DFT results

Nb₂WIrO₈ (Imm2); DFT (PBEsol); volume of the unit cell: 271.2 Å³; number of atoms in the cell: 24
Pb₂ScSbO₆ (Amm2); DFT (PBEsol); volume of the unit cell: 269.2 Å³; number of formula units Z: 2
chalcopyrite ZnSnP₂ (I4̄2d); LAK; volume of the unit cell: 377.4 Å³; number of atoms in the cell: 16
ZrRhPdAl (F4̄3m); mBEEF; volume of the unit cell: 254.3 Å³; number of atoms in the cell: 16